{"compound": "PrNi2", "space_group": "Fd-3m", "method": "r²SCAN", "energy above the hull (EAH) [meV/atom]": 32, "density of states at the Fermi energy [per eV per atom]": 0.43, "Sommerfeld constant without mass enhancement [mJ/(mol K²)]": 3.00, "volumetric mass density [g/cc]": 8.82}